Calculated properties

MoO3-II (space group P21/m), interstitial Li by r2SCAN+rVV10 with HSE06 band edges (remark: further charges may be stable) → ZPL energy for hole capture by the 0 charge state 2.69 eV, average phonon energy for hole capture in charge state 0 75 meV